DFT results

Q: What does MACE-MPA-0 (machine-learned potential) give for InB4P4Sb [Imm2]?
A: The volume of the unit cell is 306.4 Å³, the number of atoms in the cell is 20 and the volume per atom is 15.32 Å³.

Task: estimate the PBEsol result for anatase hafnium(IV) oxide [I41/amd] (remark: doubtful).
Answer: cell volume V 165.1 Å³ and number of atoms in the cell 12

Task: estimate the CHGNet 0.3.0 (machine-learned potential) result for trigonal Mg2EuAs2 [P-3m1].
Answer: conventional cell volume 123.4 Å³ and number of formula units Z 1

Q: What does r2SCAN give for orthorhombic WIr2 [Pnma]?
A: The cell volume V (Z = 4) is 175.3 Å³ and the volume per atom is 14.61 Å³.

Q: What does rev-vdW-DF2 give for tetragonal HfNbN2 [P4/mmm]?
A: The unit cell volume (4 atoms) is 44.88 Å³ and the volume per atom is 11.22 Å³.

Task: estimate the r2SCAN result for hexagonal BaRh2Sn [P63/mmc].
Answer: volume of the unit cell 202.4 Å³ and number of atoms in the cell 8

Q: What does r2SCAN give for hexagonal CaTaB4 [P6/mmm]?
A: The volume of the conventional unit cell (6 atoms) is 62.16 Å³ and the volume per atom is 10.36 Å³.

Task: estimate the r2SCAN result for Sr2Ni3Sb4 [P-4m2].
Answer: volume of the unit cell 208.4 Å³, number of atoms in the cell 9 and volume per atom 23.15 Å³

Q: What does r2SCAN give for orthorhombic LaNi4Al [Cmmm]?
A: The cell volume V (Z = 2) is 175.7 Å³.

Task: estimate the MACE-MPA-0 (machine-learned potential) result for Pt2Mo-type VNi2 [Immm].
Answer: conventional cell volume 69.40 Å³ and number of formula units Z 2

Q: What does PBE give for cubic Na4Br3Cl [Pm-3m]?
A: The cell volume is 211.2 Å³ and the number of formula units Z is 1.

Task: estimate the PBEsol result for tetragonal BaSrAsCl [P4/mmm].
Answer: volume of the conventional unit cell (Z = 1) 126.3 Å³ and volume per atom 31.56 Å³